With r²SCAN+rVV10, we obtain for thallium lanthanum oxide (TlLaO₂) (space group R3̄m) a net moment of 0.00 μB/formula unit.
Calculations on barium magnesium oxide (Ba₃MgO) (space group Pm3̄m) with r²SCAN yield a total magnetic moment of 0.00 μB/formula unit.
Calculations on copper bromide (CuBr₂) (space group P3̄m1) with DFT-LDA yield a magnetic moment of 0.00 μB per formula unit.
With r²SCAN+rVV10, we obtain for barium cerium nitride (BaCeN₂) (space group P6₃/mmc) a total spin moment per formula unit of 0.00 μB.
With r²SCAN, we obtain for β-NaFeO2-type MgSiN₂ a net magnetic moment of 0.00 μB/formula unit.
With r²SCAN, we obtain for ScAsO₃ (space group Pnma) a magnetic moment of 0.00 μB per formula unit.
Calculations on lithium thorium chloride (Li₂ThCl₆) (space group P3̄1m) with r²SCAN yield a total spin moment of 0.00 μB per formula unit.
Calculations on lithium chromium silver oxide (Li₂Cr₆AgO₁₂) (space group P3̄) with PBE+U (remark: another spin order may be lower) yield a net moment of 14.99 μB/formula unit.
With r²SCAN, we obtain for hafnium ruthenium nitride (Hf₂₉RuN₄₀) (space group C2/m) (remark: the magnetic order is undecided) a magnetic moment per formula unit of 2.00 μB.
Calculations on manganese zirconium oxide (Mn₇ZrO₁₂) (space group Immm) with r²SCAN yield a magnetic moment of 19.0 μB per formula unit.
With r²SCAN+rVV10, we obtain for HgBeO2 (space group P41212) a net magnetic moment of 0.00 μB per formula unit.
With GGA-PBE, we obtain for cerium iridium boride (Ce₂Ir₆B₃) (space group P6̄m2) a total spin moment per formula unit of 1.28 μB.
Calculations on strontium calcium silver oxide (Sr₈Ca₇AgO₁₆) (space group C2/m) with r²SCAN0 yield a total magnetic moment per formula unit of 1.00 μB.
Calculations on RbBS3 (space group P21/c) with GGA-PBE yield a net magnetic moment of 0.00 μB/formula unit.
Calculations on cadmium zinc manganese sulfide (CdZn₃Mn₄S₈) (space group P1) with r²SCAN yield a total magnetic moment per formula unit of 0.00 μB.
Calculations on yttrium nitride (Y₄N₃) (space group R3̄m) with vdW-DF3-opt2 yield a magnetic moment of 0.00 μB per formula unit.